{"compound": "BiBO3", "space_group": "R3m", "system": "wavelength: 1064", "method": "at 1064 nm, r2SCAN carried to HSE06's gap by Miller's rule", "effective nonlinear optical coefficient at 1064 nm maximized over phase-matching directions [pm/V]": 4.84, "d_eff²/n³ for phase-matched SHG at 1064 nm [pm²/V²]": 2.508, "powder d_eff (λ = 1064 nm) [pm/V]": 6.60, "largest second-harmonic d coefficient for all-parallel polarisations at a fundamental wavelength of 1064 nm [pm/V]": 8.52}